DFT results

Calculations on Au₃Cu in P6₃/mmc, no. 194 with MACE-MPA-0 (machine-learned potential) yield a unit-cell volume of 134.0 Å³ and a number of formula units Z of 2. With PET-OMat-S (machine-learned potential), we obtain for Al₂Hf in Fd3̄m, no. 227 a unit-cell volume of 416.0 Å³ and a number of formula units Z of 8. Calculations on AlGaIn₂O₆ in Cm, no. 8 with r2SCAN yield a unit-cell volume of 232.5 Å³, a number of formula units Z of 2 and a volume per atom of 11.62 Å³. Calculations on Sc2GeTe in R-3m with r2SCAN+rVV10 yield a unit-cell volume (hexagonal axes, Z = 3) of 277.4 Å³. Calculations on C₂TaV in Pmmn, no. 59 with PBEsol yield a unit-cell volume (Z = 2) of 79.69 Å³ and a volume per atom of 9.961 Å³. With PBE, we obtain for HfO₉Pb₃Ti₂ in P4/mmm, no. 123 a unit-cell volume (15 atoms) of 197.3 Å³. With r2SCAN, we obtain for CuLi₅O₄ in C2/m, no. 12 a unit-cell volume of 187.0 Å³, a number of formula units Z of 2 and a volume per atom of 9.352 Å³. Calculations on Ga₂Ni in P4/mmm, no. 123 with MACE-MPA-0 (machine-learned potential) yield a unit-cell volume of 46.69 Å³, a number of atoms in the cell of 3 and a volume per atom of 15.56 Å³. With PBEsol, we obtain for Fe₂MnSn in Fm3̄m, no. 225 (remark: not the ground state) a unit-cell volume (Z = 4) of 202.3 Å³. With r2SCAN, we obtain for AlCuGa in R3̄m, no. 166 a unit-cell volume (hexagonal axes) of 282.1 Å³ and a number of formula units Z of 6. With r2SCAN, we obtain for AlCoIrMn in P4₂/mmc, no. 131 a unit-cell volume of 101.3 Å³, a number of atoms in the cell of 8 and a volume per atom of 12.66 Å³. With HSEsol, we obtain for AlTiW₂ in Imm2, no. 44 a unit-cell volume of 123.9 Å³ and a number of atoms in the cell of 8. Calculations on Ga₃Lu in P6₃/mmc, no. 194 with r2SCAN yield a unit-cell volume (8 atoms) of 145.4 Å³. With r2SCAN, we obtain for Ba₄Ce₂O₇ in Cmce, no. 64 a unit-cell volume of 1099 Å³ and a number of formula units Z of 4. Calculations on dysprosium oxysulfide in P3̄m1, no. 164 with r2SCAN yield a unit-cell volume (Z = 1) of 81.65 Å³ and a volume per atom of 16.33 Å³. With rVV10, we obtain for ZrW2S2Se4 in P-3m1 a unit-cell volume (Z = 1) of 195.3 Å³. With LDA, we obtain for ordered AlAs₀.₅P₀.₅ in P4̄m2, no. 115 a unit-cell volume of 84.28 Å³, a number of atoms in the cell of 4 and a volume per atom of 21.07 Å³. With r2SCAN, we obtain for CrH₇Li₂ in Imm2, no. 44 a unit-cell volume (20 atoms) of 136.0 Å³. Calculations on Ga₉Rh₂Sc₃ in Immm, no. 71 with r2SCAN yield a unit-cell volume of 458.9 Å³, a number of atoms in the cell of 28 and a volume per atom of 16.39 Å³. With SevenNet-0 (machine-learned potential), we obtain for Co₅Fe₄Pt in Cmmm, no. 65 (remark: doubtful: it relaxed to a cell whose proportions differ from the given one's by over 8%) a unit-cell volume (20 atoms) of 238.2 Å³ and a volume per atom of 11.91 Å³. With MS-PBEl, we obtain for delafossite copper aluminum oxide in R3̄m, no. 166 a unit-cell volume (hexagonal axes, Z = 3) of 121.4 Å³ and a volume per atom of 10.12 Å³. Calculations on F₂LiRb in C2/c, no. 15 with PET-MAD-S 1.6 (machine-learned potential) yield a unit-cell volume of 497.9 Å³ and a number of formula units Z of 8. With r2SCAN+rVV10, we obtain for SrSe2 in Pnma a unit-cell volume (12 atoms) of 311.9 Å³ and a volume per atom of 25.99 Å³. Calculations on BaCaTl6 in P4/mmm with r2SCAN yield a unit-cell volume of 243.6 Å³, a number of atoms in the cell of 8 and a volume per atom of 30.45 Å³. Calculations on Ge₄HfNi₆ in P6̄m2, no. 187 with r2SCAN yield a unit-cell volume of 142.5 Å³ and a number of formula units Z of 1. Calculations on AlInO₃ in P6₃/mmc, no. 194 with PBEsol yield a unit-cell volume of 109.3 Å³, a number of atoms in the cell of 10 and a volume per atom of 10.93 Å³. With HSE12, we obtain for BaCu₃O₆Sr₂ in C2/m, no. 12 a unit-cell volume of 330.7 Å³ and a number of atoms in the cell of 24. With PET-OMat-S (machine-learned potential), we obtain for HfAu3S4 in P-43m a unit-cell volume of 216.8 Å³, a number of formula units Z of 1 and a volume per atom of 27.09 Å³. With PET-OMat-S (machine-learned potential), we obtain for MgSSeZn in P3m1, no. 156 a unit-cell volume (4 atoms) of 93.76 Å³. With CHGNet 0.3.0 (machine-learned potential), we obtain for CuPt-ordered GaP₀.₅As₀.₅ a unit-cell volume (hexagonal axes) of 264.6 Å³ and a number of atoms in the cell of 12. Calculations on Be₃Cr₂F₁₂ in R3̄, no. 148 with r2SCAN+U+rVV10 yield a unit-cell volume (hexagonal axes, 102 atoms) of 1017 Å³ and a volume per atom of 9.970 Å³. Calculations on ClCsF₃KSn in Pnma, no. 62 with r2SCAN+rVV10 yield a unit-cell volume (Z = 4) of 626.9 Å³ and a volume per atom of 22.39 Å³.